crystal	space group	case	functional	remark	result
Pd3Au2Sn2	C2/m	-	DFT-r2SCAN	-	elastic modulus c46 7.5 GPa
TiSnS4	P2/m	-	r2SCAN+rVV10	-	E_exf 17.8 meV/Å²; exfoliation energy 65 meV per atom; monolayer E_vac − E_VBM 6.73 eV
Rb6Si10O23	Amm2	-	DFT-r2SCAN	-	electron band mass 0.48 m0
tetragonal CuAl2(101)/monoclinic HfO2(111) stack	-	-	r2SCAN+rVV10	-	shortest interatomic distance across the interface 1.77 Å; interfacial dipole 1.25 eV
Bi1 Br8 Hg2 Tl1	P-1, No. 2	-	r2SCAN+rVV10	-	E_above_hull 54 meV per atom; cohesive energy (E_coh) 2.18 eV atom⁻¹; mass density 5.96 g/cm^3; formation energy per atom including spin-orbit coupling -0.612 eV atom⁻¹
Gd1 Te2 Tl1	R-3m, No. 166	-	DFT-HSE06	-	calculated minimum direct band gap 0.99 eV; calculated band gap in the presence of spin-orbit coupling 0.88 eV
ZrCrSi	Pnma	-	DFT-r2SCAN	-	volume 16.4 Å^3/atom
ScGeMoO6	P42nm	-	r2SCAN+U	-	Sc-projected ⟨ω_ph⟩ 281 cm-1; Ge-projected ⟨ω_ph⟩ 260 cm-1; Mo-projected ⟨ω_ph⟩ 255 cm-1; O-projected ⟨ω_ph⟩ 466 cm-1
Ag1 La1 Zn2	Pnma, No. 62	-	DFT-r2SCAN	-	CIELAB lightness L* 82; a* -2; color parameter b* 1; CIELAB chroma C* 2
Cd1 S4 Zn3	P-43m, No. 215	neutral Cd-site vacancy (V_{Cd}), in the cadmium-rich limit	DFT-r2SCAN	-	total magnetic moment change ΔM 0.0 Bohr magnetons
Nb1 Pd2 Rh2	Cmcm, No. 63	-	DFT-r2SCAN	-	Bader partial charge averaged over Nb sites 1.50 e; Bader partial charge averaged over Rh sites -0.48 e; Bader partial charge averaged over Pd sites -0.27 e
Zr4AlC2Se	P-6m2	-	DFT-r2SCAN	-	interband imaginary permittivity ε″ at 3 eV 11; interband imaginary permittivity ε″ at 5 eV 9.9
Tl3BiI4Br2	C2	-	r2SCAN+rVV10 shifted to the HSE06 gap	-	calculated absorption onset energy minus bandgap 0.31 eV; direct absorption edge (α = 10 μm⁻¹) 3.24 eV; absorption coefficient at 589 nm from direct transitions 0.00 per μm; ideal PCE at 0.5 μm absorber thickness (direct transitions only) 5.3 %
S1 Se1 W1	Cm, No. 8	-	r2SCAN+rVV10	-	magnetization M 0.00 Bohr magnetons per atom
Ba2Ca2SiGeS8	Pm	-	DFT-r2SCAN	-	frequency of the lowest Γ-point optical mode (negative values denote imaginary frequencies) -63.57 cm-1
Bi4 O5 S1	C2/c, No. 15	-	r2SCAN+rVV10	-	mass density 8.63 g/cm^3; decomposition energy ΔE_d (compound minus competing phases) 52 meV per atom; cohesive energy (E_coh) 3.93 eV atom⁻¹
BaAu2GeSe3S	P1	-	r2SCAN+rVV10	-	size of the Ge NMR quadrupolar coupling C_Q 4.49 MHz; maximum germanium nuclear quadrupole resonance (NQR) frequency 0.727 MHz; main component V_zz of the EFG tensor at S -12.3 ×10²¹ V/m²; (V_xx − V_yy)/V_zz at the S site 0.93; size of the S NMR quadrupolar coupling C_Q 20.7 MHz; maximum sulfur nuclear quadrupole resonance (NQR) frequency 11.7 MHz
W5Mo4	I4/mmm	-	DFT-PBEsol	-	volume 15.5 Å^3/atom
Cd2 P3 Sb1 Sn2	C2, No. 5	-	r2SCAN+rVV10 and r2SCAN	-	elastic modulus c11 97.6 GPa; elastic modulus c12 48.4 GPa; elastic modulus c13 36.1 GPa; elastic modulus c22 82.4 GPa; elastic modulus c23 48.1 GPa; elastic modulus c33 97.4 GPa
Ga12 Sn1 Y4	Im-3m, No. 229	-	DFT-r2SCAN	-	main component V_zz of the EFG tensor at Y 6.36 ×10²¹ V/m²; (V_xx − V_yy)/V_zz at the Y site 0.00; main component V_zz of the EFG tensor at Sn 0.00 ×10²¹ V/m²
Ga1 Te3 Y1	Ama2, No. 40	-	r2SCAN+rVV10	has imaginary modes; without LO-TO splitting	highest optical phonon frequency at Γ 223 cm-1
Ti3Sn7O20	Cmmm	-	DFT-r2SCAN	-	volume 11.6 Å^3/atom
Al1 In1 N2	Pmc21, No. 26	N-site vacancy (V_{N}), Wyckoff position 2a (0, 0.19, 0.59)	DD-RSH-CAM	further charges may be stable	trap level E_t − E_v (+3/+1) 0.73 eV; trap depth E_c − E_t (+3/+1) 2.16 eV; trap level E_t − E_v (+1/0) 2.86 eV; trap depth E_c − E_t (+1/0) 0.03 eV
B2 S2 Se1	I41md, No. 109	for T = 300 K	DFT-r2SCAN	-	lattice thermal conductivity κ_L 16 W m⁻¹ K⁻¹; lattice thermal conductivity κ_l in the absence of isotopic disorder 18 W m⁻¹ K⁻¹; polycrystalline lattice thermal conductivity (100 nm grain size) 7.4 W m⁻¹ K⁻¹; phononic thermal diffusivity 8.7 mm²/s; isochoric heat capacity Cv 1.88 MJ/(m³ K); heat-capacity-weighted mean anharmonic linewidth relative to frequency (%) 0.56
Ga1 Pd1 Pr1	Pnma, No. 62	-	DFT-r2SCAN	-	mass density 8.27 g/cm^3; decomposition energy ΔE_d (compound minus competing phases) -31 meV per atom; DOS at E_F 0.57 per eV per atom
O8 Ru1 S2	C2/m, No. 12	-	r2SCAN+rVV10	-	Bader partial charge averaged over Ru sites 1.93 e; Bader partial charge averaged over S sites 3.97 e; Bader partial charge averaged over O sites -1.23 e
K2NaBiO4	I-4	-	DFT-r2SCAN	-	E_above_hull 71 meV per atom; cohesive energy (E_coh) 3.45 eV atom⁻¹; mass density 4.11 g/cm^3; formation energy per atom including spin-orbit coupling -1.350 eV atom⁻¹
C16H10AgClN2O4	Pc, No. 7	-	r2SCAN+rVV10	-	bandgap pressure coefficient α_P -84.0 meV/GPa; calculated volume deformation potential of the band gap a_V 1.32 eV; calculated volume deformation potential of the minimum direct band gap 0.96 eV; inverse volume compressibility 15.7 GPa
EuNiGe3	I4mm	-	DFT-r2SCAN	-	size of the Ni NMR quadrupolar coupling C_Q 6.62 MHz; maximum nickel nuclear quadrupole resonance (NQR) frequency 3.31 MHz
C10H6Br2Cl4CuN2	C2/c	-	r2SCAN+rVV10	-	n-type DOS effective mass 12 m0; effective density of states in the conduction band at 300 K 1.1e+21 per cm³; E(next same-spin CB) − E(lowest CB) 0.00 eV; valence-band hole effective mass 11 m0; valence-band density-of-states effective mass 8.0 m0; effective density of states for holes at T = 300 K 5.6e+20 per cm³
AcP	Fm-3m	-	DFT-HSE06	-	calculated minimum direct band gap 0.72 eV; calculated band gap in the presence of spin-orbit coupling 0.45 eV; mass density 6.88 g/cm^3; decomposition energy ΔE_d (compound minus competing phases) -234 meV per atom
Mg2 O8 Ti3	P63mc, No. 186	gap: HSE06, wavelength: 589, thickness: 500	an independent-particle absorption spectrum (r2SCAN, shifted to HSE06's gap)	-	calculated absorption onset offset E_onset − E_g 0.12 eV; n(589 nm) 2.16; 589 nm birefringence 0.256